DFT results

When AmBr3K in No. 63 is calculated with r2SCAN+rVV10, the mean atoms-in-molecules (AIM) charge on K is 0.85 e, the mean atoms-in-molecules (AIM) charge on Am is 1.48 e and the mean atoms-in-molecules (AIM) charge on Br is -0.78 e.
We ran r²SCAN on AgLi3N4O12 in No. 155 and found that its calculated band gap is 2.68 eV.
We ran r2SCAN + spin-orbit coupling on holes in ZrO2 in Pca21 and found that its Seebeck coefficient (1e+18 cm⁻³ doping, 900 K) is 826 μV/K, its Seebeck coefficient (1e+19 cm⁻³ doping, 900 K) is 627 μV/K, its Seebeck coefficient (1e+20 cm⁻³ doping, 900 K) is 430 μV/K and its Seebeck coefficient (1e+21 cm⁻³ doping, 900 K) is 242 μV/K.
When a B vacancy in BBiS4Sn in No. 4 (at the allowed chemical potentials that minimize its formation energy) is calculated with r2SCAN+rVV10 with HSE06 band edges, the formation energy with the Fermi level at midgap is 1.41 eV.